Calculated properties

Q: What does vdW-DF2 give for ordered InP0.5As0.25Sb0.25 (space group P3m1) (-1% isotropic strain within the (0001) plane) (remark: without LO-TO splitting)?
A: The highest-frequency Γ mode without LO–TO splitting is 272 cm^-1.

Q: What does DFT-PBEsol give for stannite-type Cu2ZnSiTe4 (-2.4% isotropic strain within the (100) plane) (remark: without LO-TO splitting)?
A: The highest-frequency Γ mode without LO–TO splitting is 350 cm^-1.

Task: estimate the DFT-HSE06 result for LaAuSO2 (space group P2_1) (remark: without LO-TO splitting).
Answer: highest-frequency Γ mode without LO–TO splitting 621 cm^-1

Q: What does SevenNet-0 (machine-learned potential) give for CsLaS2O8 (space group P-3m1) (remark: without LO-TO splitting)?
A: The highest-frequency Γ mode without LO–TO splitting is 1190 cm^-1.

Q: What does DFT-r2SCAN give for TiRuAl2 (space group F-43m) (remark: without LO-TO splitting)?
A: The highest-frequency Γ mode without LO–TO splitting is 386 cm^-1.

Task: estimate the PET-OMAD-S (machine-learned potential) result for monoclinic hafnium oxide (at a pressure of 6 GPa) (remark: without LO-TO splitting).
Answer: highest-frequency Γ mode without LO–TO splitting 760 cm^-1
As measured, HfO2 (monoclinic, P21/c) at ambient pressure has a highest zone-centre phonon of 774 cm⁻¹ (highest Raman-active mode, Raman spectroscopy).

Q: What does PET-MAD-S 1.6 (machine-learned potential) give for Hf2AgGa (space group Fm-3m) (remark: without LO-TO splitting)?
A: The highest-frequency Γ mode without LO–TO splitting is 166 cm^-1.

Q: What does DFT-PBEsol give for MoPd3 (space group R-3m) (shear strain of +4.5% between the [1-100] and [11-20] directions) (remark: without LO-TO splitting)?
A: The highest-frequency Γ mode without LO–TO splitting is 240 cm^-1.